DFT results

We ran r2SCAN+rVV10 on Sc4C3 (I-43d) and found that its total magnetization per formula unit is 0.00 Bohr magnetons.
We ran r2SCAN+U+rVV10 on Co2O3 (I-4m2) and found that its net moment is 0.00 μB/formula unit.